Simulation summary

Within anisotropic Eliashberg theory in PBEsol, Ti4Al3N7 [#156] is found to have an anisotropic Eliashberg T_c of 10.6 K.